{"compound": "yttrium indium oxide Y3InO6", "space_group": "R-3, rhombohedral", "system": "O vacancy defect (Vac_O), 18f site at (0.03, 0.21, 0.4)", "method": "DD-RSH-CAM", "remark": "further charges may be stable", "(+2/+1) double donor level above the valence band [eV]": 3.85, "(+2/+1) double donor level below the conduction band [eV]": 2.72, "(+1/0) donor level above the valence band [eV]": 4.15, "(+1/0) donor level below the conduction band [eV]": 2.43}
{"compound": "Rb5AuPoO2", "space_group": "P4/mmm, tetragonal", "method": "r²SCAN+rVV10", "CBM effective mass [m_e]": 0.99}
{"compound": "RbKZn2Sb2", "space_group": "P-3m1", "method": "r²SCAN+rVV10", "average frequency weighted by the Rb partial VDOS [cm⁻¹]": 71, "average frequency weighted by the K partial VDOS [cm⁻¹]": 107, "average frequency weighted by the Zn partial VDOS [cm⁻¹]": 138, "average frequency weighted by the Sb partial VDOS [cm⁻¹]": 104}
{"compound": "WB4 (tungsten tetraboride)", "space_group": "P63/mmc, hexagonal", "system": "neutral B interstitial (B_i), 40-atom simulation cell", "method": "HSE06 hybrid DFT", "density of states N(E) averaged over approximately EF ± 0.4 eV [states/eV per atom]": 0.119}